Computed values

* TiTaMnRu (space group F-43m, no. 216): DFT-r2SCAN unscreened Drude plasma frequency ħω_p 3.79 eV, lowest-energy plasmon 10.68 eV, solar absorptance of an opaque sample 43 %, luminous transmittance of a 10 nm thick film 9 %, average imaginary part of the interband relative permittivity (800–2500 nm) 16
* Ag<sub>2</sub>ZnGa (space group Fm-3m, no. 225): DFT-r2SCAN unscreened Drude plasma frequency ħω_p 7.93 eV, lowest-energy plasmon 11.45 eV, −Re(ε)/Im(ε) at a wavelength of 633 nm 0.70, solar absorptance of an opaque sample 24 %, luminous transmittance of a 10 nm thick film 15 %, average imaginary part of the interband relative permittivity (800–2500 nm) 24
* Sc<sub>3</sub>Pd<sub>2</sub>Zn<sub>4</sub> (space group C2/m, no. 12): DFT-r2SCAN unscreened Drude plasma frequency ħω_p 2.84 eV, smallest principal value of unscreened ħω_p 2.34 eV, lowest-energy plasmon 12.52 eV, −Re(ε)/Im(ε) at a wavelength of 633 nm 0.00, solar absorptance of an opaque sample 44 %, luminous transmittance of a 10 nm thick film 27 %
* BaSrMgZn (space group F-43m, no. 216): DFT-r2SCAN unscreened Drude plasma frequency ħω_p 3.60 eV, lowest-energy plasmon 8.47 eV, −Re(ε)/Im(ε) at a wavelength of 633 nm 0.45, solar absorptance of an opaque sample 37 %, luminous transmittance of a 10 nm thick film 38 %, average imaginary part of the interband relative permittivity (800–2500 nm) 26
* niobium triselenide (NbSe<sub>3</sub>) (space group Cmcm, no. 63): r²SCAN+rVV10 unscreened Drude plasma frequency ħω_p 4.61 eV, smallest principal value of unscreened ħω_p 1.79 eV, lowest-energy plasmon 19.98 eV, solar absorptance of an opaque sample 57 %, energy width ΔE of the hyperbolic window 0.57 eV; vs experiment: NbSe3 (P21/m): plasma energy = 1.15 eV (along chain direction)
* ZnGa<sub>4</sub>Al<sub>7</sub> (space group P-3m1, no. 164): DFT-r2SCAN unscreened Drude plasma frequency ħω_p 10.48 eV, smallest principal value of unscreened ħω_p 10.43 eV, lowest-energy plasmon 14.89 eV, −Re(ε)/Im(ε) at a wavelength of 633 nm 2.3, solar absorptance of an opaque sample 8 %, luminous transmittance of a 10 nm thick film 7 %
* CuPdTe2 (space group C2/m): DFT-r2SCAN unscreened Drude plasma frequency ħω_p 3.83 eV, smallest principal value of unscreened ħω_p 3.22 eV, lowest-energy plasmon 16.66 eV, −Re(ε)/Im(ε) at a wavelength of 633 nm 0.58, solar absorptance of an opaque sample 40 %, luminous transmittance of a 10 nm thick film 38 %
* NaPt3B (space group P6/mmm): DFT-r2SCAN unscreened Drude plasma frequency ħω_p 5.44 eV, smallest principal value of unscreened ħω_p 5.21 eV, lowest-energy plasmon 16.75 eV, −Re(ε)/Im(ε) at a wavelength of 633 nm 0.53, solar absorptance of an opaque sample 35 %, luminous transmittance of a 10 nm thick film 26 %
* Sr<sub>2</sub>PtZn<sub>3</sub> (space group Fmmm, no. 69): DFT-r2SCAN unscreened Drude plasma frequency ħω_p 4.72 eV, smallest principal value of unscreened ħω_p 3.37 eV, lowest-energy plasmon 6.83 eV, −Re(ε)/Im(ε) at a wavelength of 633 nm 1.2, solar absorptance of an opaque sample 32 %, luminous transmittance of a 10 nm thick film 48 %
* Rh<sub>2</sub>Ge<sub>3</sub> (space group C2/m, no. 12): DFT-r2SCAN unscreened Drude plasma frequency ħω_p 3.75 eV, smallest principal value of unscreened ħω_p 2.89 eV, lowest-energy plasmon 19.37 eV, solar absorptance of an opaque sample 49 %, luminous transmittance of a 10 nm thick film 21 %, energy width ΔE of the hyperbolic window 0.00 eV
* FeB4 (space group P63/mmc): DFT-r2SCAN unscreened Drude plasma frequency ħω_p 4.23 eV, smallest principal value of unscreened ħω_p 3.93 eV, interband absorption edge 0.58 eV, solar absorptance of an opaque sample 51 %, luminous transmittance of a 10 nm thick film 26 %, energy width ΔE of the hyperbolic window 0.00 eV
* ScGa<sub>7</sub> (space group Fm-3m, no. 225): DFT-r2SCAN unscreened Drude plasma frequency ħω_p 8.00 eV, lowest-energy plasmon 14.04 eV, −Re(ε)/Im(ε) at a wavelength of 633 nm 1.4, solar absorptance of an opaque sample 16 %, luminous transmittance of a 10 nm thick film 12 %, average imaginary part of the interband relative permittivity (800–2500 nm) 90
* Ca<sub>3</sub>NiCu<sub>8</sub> (space group R-3m, no. 166): DFT-r2SCAN unscreened Drude plasma frequency ħω_p 4.79 eV, smallest principal value of unscreened ħω_p 4.40 eV, lowest-energy plasmon 8.38 eV, −Re(ε)/Im(ε) at a wavelength of 633 nm 0.82, solar absorptance of an opaque sample 30 %, luminous transmittance of a 10 nm thick film 37 %
* Zr<sub>4</sub>CoSi (space group P4/mcc, no. 124): DFT-r2SCAN unscreened Drude plasma frequency ħω_p 2.56 eV, smallest principal value of unscreened ħω_p 2.29 eV, lowest-energy plasmon 16.92 eV, −Re(ε)/Im(ε) at a wavelength of 633 nm 0.10, solar absorptance of an opaque sample 41 %, luminous transmittance of a 10 nm thick film 23 %
* Ba<sub>2</sub>ZnTcO<sub>6</sub> (space group Fm-3m, no. 225): DFT-r2SCAN unscreened Drude plasma frequency ħω_p 1.13 eV, lowest-energy plasmon 0.75 eV, width of the transparent window on the high-energy side of the plasmon 1.02 eV, solar absorptance of an opaque sample 77 %, luminous transmittance of a 10 nm thick film 76 %, average imaginary part of the interband relative permittivity (800–2500 nm) 0.11
* Au2PdGa (space group P4/mmm): DFT-r2SCAN unscreened Drude plasma frequency ħω_p 6.08 eV, smallest principal value of unscreened ħω_p 5.23 eV, −Re(ε)/Im(ε) at a wavelength of 633 nm 0.21, solar absorptance of an opaque sample 40 %, luminous transmittance of a 10 nm thick film 28 %, energy width ΔE of the hyperbolic window 0.00 eV
* Ca<sub>3</sub>Zn<sub>8</sub>Al (space group R3m, no. 160): DFT-r2SCAN unscreened Drude plasma frequency ħω_p 4.50 eV, lowest-energy plasmon 11.94 eV, −Re(ε)/Im(ε) at a wavelength of 633 nm 0.92, solar absorptance of an opaque sample 22 %, luminous transmittance of a 10 nm thick film 18 %, energy width ΔE of the hyperbolic window 0.00 eV
* AgAu14Sn (space group P4/mmm): DFT-r2SCAN unscreened Drude plasma frequency ħω_p 6.85 eV, smallest principal value of unscreened ħω_p 6.77 eV, −Re(ε)/Im(ε) at a wavelength of 633 nm 1.9, solar absorptance of an opaque sample 23 %, luminous transmittance of a 10 nm thick film 47 %, energy width ΔE of the hyperbolic window 0.00 eV
* Y<sub>6</sub>Bi<sub>2</sub>SbSe<sub>3</sub> (space group C2/m, no. 12): r²SCAN+rVV10 unscreened Drude plasma frequency ħω_p 3.76 eV, smallest principal value of unscreened ħω_p 3.50 eV, lowest-energy plasmon 15.38 eV, solar absorptance of an opaque sample 60 %, luminous transmittance of a 10 nm thick film 51 %, energy width ΔE of the hyperbolic window 0.00 eV
* LaPd<sub>6</sub>Cu<sub>6</sub> (space group Immm, no. 71): DFT-r2SCAN unscreened Drude plasma frequency ħω_p 4.01 eV, smallest principal value of unscreened ħω_p 3.64 eV, lowest-energy plasmon 7.96 eV, −Re(ε)/Im(ε) at a wavelength of 633 nm 0.24, solar absorptance of an opaque sample 39 %, luminous transmittance of a 10 nm thick film 26 %
* LaNiRu<sub>2</sub>Ga<sub>4</sub> (space group R-3m, no. 166): DFT-r2SCAN unscreened Drude plasma frequency ħω_p 4.15 eV, smallest principal value of unscreened ħω_p 2.37 eV, lowest-energy plasmon 14.55 eV, −Re(ε)/Im(ε) at a wavelength of 633 nm 0.02, solar absorptance of an opaque sample 42 %, luminous transmittance of a 10 nm thick film 27 %
* Er<sub>5</sub>Ni<sub>3</sub>Al<sub>3</sub>Ge<sub>4</sub> (space group Pmmn, no. 59): DFT-r2SCAN unscreened Drude plasma frequency ħω_p 1.47 eV, smallest principal value of unscreened ħω_p 1.19 eV, lowest-energy plasmon 15.98 eV, solar absorptance of an opaque sample 48 %, luminous transmittance of a 10 nm thick film 24 %, energy width ΔE of the hyperbolic window 0.00 eV
* Pd<sub>8</sub>BiP<sub>2</sub> (space group C2/m, no. 12): DFT-r2SCAN unscreened Drude plasma frequency ħω_p 3.99 eV, smallest principal value of unscreened ħω_p 3.32 eV, lowest-energy plasmon 16.82 eV, −Re(ε)/Im(ε) at a wavelength of 633 nm 0.15, solar absorptance of an opaque sample 41 %, luminous transmittance of a 10 nm thick film 29 %
* SrMg<sub>2</sub>Ir<sub>2</sub>B (space group P4/mmm, no. 123): DFT-r2SCAN unscreened Drude plasma frequency ħω_p 3.77 eV, smallest principal value of unscreened ħω_p 3.66 eV, lowest-energy plasmon 13.03 eV, solar absorptance of an opaque sample 55 %, luminous transmittance of a 10 nm thick film 45 %, energy width ΔE of the hyperbolic window 0.00 eV